First-principles data

Calculations on ThTeS (Pnma) with r²SCAN+rVV10 yield an electron density of states mass of 0.85 m_e, an effective density of conduction states at 300 K of 2e+19 per cm³, a distance to the next conduction band of 0.71 eV, a hole mass of 0.48 m_e, a hole density of states mass of 0.50 m_e and an effective density of valence states at 300 K of 8.9e+18 per cm³.
With r²SCAN, we obtain for monoclinic CaNa4Si2Se6 (C2, no. 5) an electron density of states mass of 1.6 m_e, an effective density of conduction states at 300 K of 5.2e+19 per cm³, a distance to the next conduction band of 0.65 eV, a hole mass of 2.4 m_e, a hole density of states mass of 5.4 m_e and an effective density of valence states at 300 K of 3.1e+20 per cm³.